{"compound": "MgAg5Zn6", "space_group": "#71", "method": "r2SCAN meta-GGA", "reflectivity (450 nm) [%]": 72, "reflectivity (550 nm) [%]": 72, "reflectivity (633 nm) [%]": 74, "reflectivity (650 nm) [%]": 74}
{"compound": "Zn2WO4", "space_group": "#15", "system": "W-on-Zn antisite", "method": "DD-RSH-CAM", "(+3/+2) charge transition level above the VBM [eV]": 0.04, "(+3/+2) charge transition level below the CBM [eV]": 2.07, "(+2/+1) charge transition level above the VBM [eV]": 0.61, "(+2/+1) charge transition level below the CBM [eV]": 1.50, "(+1/0) charge transition level above the VBM [eV]": 0.74, "(+1/0) charge transition level below the CBM [eV]": 1.37}
{"compound": "CaLa2Se4", "space_group": "Fd-3m", "method": "r2SCAN+rVV10", "electric field gradient asymmetry η at the selenium nucleus": 0.00}
{"compound": "wurtzite gallium nitride", "system": "complex formed by a substitutional C impurity at the N site and a substitutional C impurity at the Ga site", "method": "r2SCAN meta-GGA", "complex binding energy for C(Ga) (q = +1) + C(N) (q = 0) ⇌ (C(Ga)–C(N)) (q = +1) (positive = bound) [eV]": 1.47, "complex binding energy for C(Ga) (q = +1) + C(N) (q = -1) ⇌ (C(Ga)–C(N)) (q = 0) (positive = bound) [eV]": 1.44}
{"compound": "LaTiOSe2", "space_group": "#12", "method": "r2SCAN meta-GGA", "Weiss constant θ [K]": -16}
{"compound": "LiZrNiGa", "space_group": "#216", "system": "600 K", "method": "r2SCAN meta-GGA", "50% quantile of the κL-weighted phonon frequency distribution for a 100 nm grain size [cm⁻¹]": 119, "90% quantile of the κL-weighted phonon frequency distribution for a 100 nm grain size [cm⁻¹]": 175}
{"compound": "SrLa2Te3", "space_group": "#164", "method": "r2SCAN+rVV10", "Drude plasma frequency [eV]": 2.61, "Fermi velocity vF (rms) [×10⁵ m/s]": 4.46, "resistivity–mean free path product (ρλ) [×10⁻¹⁶ Ω m²]": 34.7, "min. plasma freq. [eV]": 1.28, "ħω_p (max) [eV]": 3.06, "electrical resistivity times electron mean free path (ρ·λ) for transport along the best axis [×10⁻¹⁶ Ω m²]": 25.6}
{"compound": "Ti5Ru6In", "space_group": "#71", "method": "r2SCAN meta-GGA", "reflectivity (450 nm) [%]": 60, "reflectivity (550 nm) [%]": 59, "reflectivity (633 nm) [%]": 58, "reflectivity (650 nm) [%]": 57}
{"compound": "V2S3Se", "space_group": "Pm", "system": "on the lattice of Mo2S3Se", "method": "rVV10", "mean density of states in a window of roughly ±0.2 eV centred on EF [states/eV per atom]": 0.435, "spin polarization ratio near the Fermi energy [%]": -60.62, "highest spin moment of any atom [μB]": 0.839}
{"compound": "CaFePN", "space_group": "#129", "method": "r2SCAN meta-GGA", "bulk modulus B0 [GPa]": 136}
{"compound": "stillwellite-type lead borophosphate", "method": "r2SCANh", "theoretical energy band gap [eV]": 5.85}
{"compound": "MnHC2O3", "space_group": "#14", "method": "r2SCAN meta-GGA", "isochoric specific heat capacity (298 K) [J g⁻¹ K⁻¹]": 0.797}
{"compound": "La4IrPS2", "space_group": "P2/m", "method": "r2SCAN+rVV10", "σ_abs/V for a small spherical nanoparticle in water at λ = 400–700 nm [μm²/μm³]": 8.7, "σ_abs/V for a small spherical nanoparticle in water at λ = 700–1350 nm [μm²/μm³]": 9.6}
{"compound": "Sr3Ga3NbSi2O14", "space_group": "P321", "method": "r2SCAN meta-GGA", "hole effective mass mh* in the (001) plane [m_0]": 18, "hole effective mass along c [m_0]": 2.5}
{"compound": "MgCdSi2P4", "space_group": "#82", "method": "an optimally tuned hybrid (PBE-based)", "optimally tuned short-range exact-exchange fraction [%]": 24.4, "spatial spread of the Wannier orbital on which the hybrid functional is tuned [Å²]": 2.79}
{"compound": "CaRh6Sb3As", "space_group": "#187", "method": "r2SCAN meta-GGA", "bare Drude plasma energy [eV]": 3.07, "energy of the lowest plasmon mode [eV]": 18.57, "absorptance averaged over the solar spectrum in the opaque limit [%]": 48, "VLT (10 nm film) [%]": 21, "spectral extent of optical hyperbolicity [eV]": 0.00, "average imaginary part of the interband relative permittivity (800–2500 nm)": 24}